First-principles data

LaPd3Si (P4mm)
functional: r²SCAN
states at the Fermi level: 0.55 per eV per atom

Ag2MgSnS4 (I-4), Sb on Sn's site
functional: r2SCAN with HSE06 band edges
zero phonon line (hole capture at charge 0): 1.16 eV
relaxation energy (hole capture at charge 0): 0.38 eV
mean phonon energy (hole capture at charge 0): 33 meV
lower bound on the Huang Rhys factor (hole capture at charge 0): 11.8
classical barrier to nonradiative capture (hole capture at charge 0): 0.39 eV
emission peak if radiative (hole capture at charge 0): 0.77 eV

tetragonal anhydrous magnesium sulfate (MgSO4) (No. 141), (110) facet, film thickness 11.6 Å
functional: HISS
computed smallest direct gap: 8.243 eV

Mg3RhGa3 (C2/m)
functional: r²SCAN
absorption of a small sphere in water (400 to 700 nm): 14 μm²/μm³
absorption of a small sphere in water (700 to 1350 nm): 3.7 μm²/μm³

tetragonal HfCoIn5 (No. 123)
functional: r²SCAN
absorption of a small sphere in water (400 to 700 nm): 11 μm²/μm³
absorption of a small sphere in water (700 to 1350 nm): 5.4 μm²/μm³

triclinic C17H10N2O4 (No. 2)
functional: r2SCAN+rVV10
mean Bader basin volume (C): 9.5 Å³
mean Bader basin volume (H): 6.3 Å³
mean Bader basin volume (O): 18.2 Å³
mean Bader basin volume (N): 10.9 Å³

double perovskite Nd2ZnIrO6
functional: r²SCAN
volume: 12.3 Å³ per atom

silicon-carbon-hydrogen glass (31 at.% Si, 43 at.% C and 26 at.% H, 2.373 g/cc)
functional: r2SCAN+rVV10
remark: a learned potential made the glass
mean Born charge (C): -1.80 e
mean Born charge (H): -0.05 e
mean Born charge (Si): 2.51 e

orthorhombic PdAu5Cu4 (No. 65)
functional: r2SCAN+rVV10
density of states within about 0.2 eV of the Fermi level: 0.261 states/eV per atom

C4H10N2O4 (P212121), at 2 GPa
functional: r2SCAN+D3(BJ)
longest distance from C to its first shell of neighbours: 1.323 Å
change in volume: -5.930 %

monoclinic SrAu (No. 11)
functional: r²SCAN
colour CIELAB (L*): 76
colour CIELAB (a*): 8
colour CIELAB (b*): 22
colour CIELAB (C*): 23

trigonal Pb5SnS5Te (No. 156)
functional: HISS
lowest optical phonon at the zone centre (negative if imaginary): 18.19 cm⁻¹

orthorhombic Ti2ZnIn2 (No. 65)
functional: r²SCAN
formation energy: -0.18 eV per atom

C15H12Cl2O2 (P-1)
functional: r2SCAN+rVV10
distance to the next valence band: 0.14 eV

orthorhombic ZrNi5Zn7 (No. 44)
functional: r²SCAN
resistivity times mean free path along worst axis: 21.4 ×10⁻¹⁶ Ω m²

LaRhPd (Imma)
functional: r²SCAN
colour CIELAB (L*): 79
colour CIELAB (a*): 4
colour CIELAB (b*): 2
colour CIELAB (C*): 4

indium monoantimonide (InSb), ε_[001] = +1.2%, uniaxial
functional: PET-OMat-S (machine-learned potential)
mean lattice thermal conductivity at 300 K: 11.02 W/(m K)
lattice thermal conductivity across the c axis at 300 K: 10.79 W/(m K)
lattice thermal conductivity along the c axis at 300 K: 11.47 W/(m K)
mean lattice thermal conductivity at 300 K with a single isotope of each element: 11.07 W/(m K)
lab value: unstrained InSb (F-43m): thermal conductivity 0.18 W/(cm K), or 18 W/(m K) (300 K); unstrained InSb (cubic, F-43m): thermal conductivity 0.17 W/(cm K), or 17 W/(m K) (300 K); unstrained InSb (sphalerite, F-43m): thermal conductivity 16 W/(m K) (300 K)

FeAgZn2 (R-3m)
functional: r²SCAN
colour CIELAB (L*): 84
colour CIELAB (a*): -2
colour CIELAB (b*): 10
colour CIELAB (C*): 10

monoclinic La3Ir2Sn4 (No. 12)
functional: r²SCAN
remark: metallic, and in good metals electrons carry most of the heat
bulk over shear modulus: 2.17
longitudinal sound speed: 3.75 km/s
transverse sound speed: 2.00 km/s
mean sound speed: 2.24 km/s
Debye temperature: 224 K
minimum lattice thermal conductivity: 0.49 W/(m K)

Cs2AgSiBr5Cl (I4mm)
functional: HSE03
computed band gap: 0.00 eV

monoclinic Mn2P2S7 (No. 5), at T = 300 K
functional: r²SCAN
frequency below which heat is carried (50%): 34 cm-1
frequency below which heat is carried (90%): 72 cm-1

trigonal TlYHgF6 (No. 149)
functional: r²SCAN
formation energy: -2.85 eV per atom

orthorhombic SmRhIn2 (No. 63)
functional: r²SCAN
reflectance (450 nm): 52 %
reflectance (550 nm): 48 %
reflectance (633 nm): 51 %
reflectance (650 nm): 52 %

monoclinic TRHSe (Rb3HSe2O8) (No. 15)
functional: r²SCAN
field gradient Vzz (H): -0.34 ×10²¹ V/m²
field gradient's asymmetry (H): 0.47
quadrupole coupling size (H): 0.023 MHz
highest NQR line (H): 0.020 MHz
field gradient Vzz (Se): 7.11 ×10²¹ V/m²
field gradient's asymmetry (Se): 0.09